Simulation summary

[HSE06, on the structure from r2SCAN, of the electrons alone, at long wavelengths] ZnGeP2O7 (space group P3): birefringence in HSE06 = 0.030, refractive index in HSE06 = 1.574
[HSE06, on the structure from r2SCAN, of the electrons alone, at long wavelengths] tellurium(IV) oxide (space group Fdd2, orthorhombic): birefringence in HSE06 = 0.430, refractive index in HSE06 = 2.052; vs measured: TeO2 (P41212): refractive index 2.26 (at 633 nm); TeO2 (tellurite, Pbca): size of the birefringence 0.35 (single crystal, at 671 nm)
[HSE06, on the structure from r2SCAN, of the electrons alone, at long wavelengths] NaSbB2O6 (space group R-3, rhombohedral): birefringence in HSE06 = 0.185, refractive index in HSE06 = 1.685
[HSE06, on the structure from r2SCAN, of the electrons alone, at long wavelengths] TaBiOF6 (space group P21, monoclinic): birefringence in HSE06 = 0.102, refractive index in HSE06 = 1.635
[HSE06, on the structure from r2SCAN, of the electrons alone, at long wavelengths] half-Heusler LiZnAs (space group F-43m): birefringence in HSE06 = 0.000, refractive index in HSE06 = 3.419
[HSE06, on the structure from r2SCAN, of the electrons alone, at long wavelengths] CsCaLuCN2F4 (space group Pnma, orthorhombic): birefringence in HSE06 = 0.191, refractive index in HSE06 = 1.518
[HSE06, on the structure from r2SCAN+rVV10, of the electrons alone, at long wavelengths] CsZnAuCl4 (space group C2): birefringence in HSE06 = 0.101, refractive index in HSE06 = 1.660
[HSE06, on the structure from r2SCAN, of the electrons alone, at long wavelengths] Ba3Ti3O12B2 (space group P-62m, hexagonal): birefringence in HSE06 = 0.147, refractive index in HSE06 = 2.053
[HSE06, on the structure from r2SCAN+rVV10, of the electrons alone, at long wavelengths] rubidium tetraiodozincate (space group P21/m, monoclinic): birefringence in HSE06 = 0.022, refractive index in HSE06 = 1.786
[HSE06, on the structure from r2SCAN, of the electrons alone, at long wavelengths] MgCdS4C4N4 (space group Pc, monoclinic): birefringence in HSE06 = 0.245, refractive index in HSE06 = 1.623